First-principles data

| Crystal | Symmetry | System | Method | Remark | Formation energy with the Fermi level at midgap [eV] |
|---|---|---|---|---|---|
| Ba1 Hf1 O9 Si3 | P6̄c2, #188 | F_O, Wyckoff 12l, (x, y, z) = (0.09, 0.41, 0.12), allowed chemical potentials minimizing the defect's ΔHf | r²SCAN with HSE06 band edges | - | 0.19 |
| Al2 Ba2 Ca1 P4 | C2/m, #12 | K_Ba, optimal growth conditions for forming the defect | r²SCAN+rVV10 with HSE06 band edges | - | 0.18 |
| 1T-SnSe2 | P-3m1 | As on Se's site, in the growth that favours it most | r²SCAN+rVV10 with HSE06 band edges | - | 0.95 |
| Cs3 Li1 O16 Ti7 | P1, #1 | vanadium dopant on a Li site, optimal growth conditions for forming the defect | r²SCAN with HSE06 band edges | further charges may be stable | -3.69 |